Ca8Ga2Si in C2/m by r²SCAN -> unscreened plasma frequency 1.86 eV, rms electron group velocity at EF 3.21 ×10⁵ m/s, interconnect figure of merit ρλ 49.2 ×10⁻¹⁶ Ω m², smallest principal plasma frequency 1.64 eV, ωp,max 1.96 eV, resistivity–mean free path product along the best axis 44.3 ×10⁻¹⁶ Ω m²
tetragonal BaMnRuAs2 in I-4m2, tetragonal by r²SCAN -> unscreened plasma frequency 3.45 eV, rms electron group velocity at EF 4.47 ×10⁵ m/s, interconnect figure of merit ρλ 19.0 ×10⁻¹⁶ Ω m², smallest principal plasma frequency 2.56 eV, ωp,max 3.81 eV, resistivity–mean free path product along the best axis 15.4 ×10⁻¹⁶ Ω m²
ScZr6Zn in Amm2 by r²SCAN -> unscreened plasma frequency 2.01 eV, rms electron group velocity at EF 1.59 ×10⁵ m/s, interconnect figure of merit ρλ 21.0 ×10⁻¹⁶ Ω m², smallest principal plasma frequency 1.84 eV, ωp,max 2.14 eV, resistivity–mean free path product along the best axis 18.2 ×10⁻¹⁶ Ω m²
monoclinic CsScInTe3 in P2_1/m, monoclinic by r²SCAN+rVV10 -> unscreened plasma frequency 1.69 eV, rms electron group velocity at EF 3.69 ×10⁵ m/s, interconnect figure of merit ρλ 65.8 ×10⁻¹⁶ Ω m², smallest principal plasma frequency 0.27 eV, ωp,max 2.46 eV, resistivity–mean free path product along the best axis 32.3 ×10⁻¹⁶ Ω m²
tetragonal DyPt2Si2 in I4/mmm, tetragonal by r²SCAN -> unscreened plasma frequency 5.27 eV, rms electron group velocity at EF 5.92 ×10⁵ m/s, interconnect figure of merit ρλ 11.1 ×10⁻¹⁶ Ω m², smallest principal plasma frequency 4.85 eV, ωp,max 6.02 eV, resistivity–mean free path product along the best axis 9.06 ×10⁻¹⁶ Ω m²
orthorhombic BaLaSn2 in Cmcm, orthorhombic by r²SCAN -> unscreened plasma frequency 1.69 eV, rms electron group velocity at EF 2.93 ×10⁵ m/s, interconnect figure of merit ρλ 55.6 ×10⁻¹⁶ Ω m², smallest principal plasma frequency 1.43 eV, ωp,max 1.86 eV, resistivity–mean free path product along the best axis 48.0 ×10⁻¹⁶ Ω m²
rhombohedral TaMn3 in R-3m, rhombohedral by r²SCAN -> unscreened plasma frequency 1.31 eV, rms electron group velocity at EF 0.97 ×10⁵ m/s, interconnect figure of merit ρλ 31.0 ×10⁻¹⁶ Ω m², smallest principal plasma frequency 1.21 eV, ωp,max 1.36 eV, resistivity–mean free path product along the best axis 29.7 ×10⁻¹⁶ Ω m²
trigonal InAlRuO6 in P-31c, trigonal by r²SCAN -> unscreened plasma frequency 1.37 eV, rms electron group velocity at EF 1.60 ×10⁵ m/s, interconnect figure of merit ρλ 43.9 ×10⁻¹⁶ Ω m², smallest principal plasma frequency 1.22 eV, ωp,max 1.63 eV, resistivity–mean free path product along the best axis 33.5 ×10⁻¹⁶ Ω m²
tetragonal SnBi in I-4m2, tetragonal by r²SCAN+rVV10 -> unscreened plasma frequency 8.67 eV, rms electron group velocity at EF 12.9 ×10⁵ m/s, interconnect figure of merit ρλ 8.80 ×10⁻¹⁶ Ω m², smallest principal plasma frequency 8.42 eV, ωp,max 8.79 eV, resistivity–mean free path product along the best axis 8.54 ×10⁻¹⁶ Ω m²
SrMnAuP in P4/nmm by r²SCAN -> unscreened plasma frequency 2.26 eV, rms electron group velocity at EF 3.27 ×10⁵ m/s, interconnect figure of merit ρλ 41.7 ×10⁻¹⁶ Ω m², smallest principal plasma frequency 0.89 eV, ωp,max 2.70 eV, resistivity–mean free path product along the best axis 31.3 ×10⁻¹⁶ Ω m²
TiNi9In2 in P4/mmm by r²SCAN -> unscreened plasma frequency 2.94 eV, rms electron group velocity at EF 2.15 ×10⁵ m/s, interconnect figure of merit ρλ 16.1 ×10⁻¹⁶ Ω m², smallest principal plasma frequency 2.63 eV, ωp,max 3.08 eV, resistivity–mean free path product along the best axis 14.9 ×10⁻¹⁶ Ω m²
tetragonal Ag3Au12Zn in P4/mmm, tetragonal by r²SCAN -> unscreened plasma frequency 7.47 eV, rms electron group velocity at EF 11.6 ×10⁵ m/s, interconnect figure of merit ρλ 10.5 ×10⁻¹⁶ Ω m², smallest principal plasma frequency 7.44 eV, ωp,max 7.48 eV, resistivity–mean free path product along the best axis 10.4 ×10⁻¹⁶ Ω m²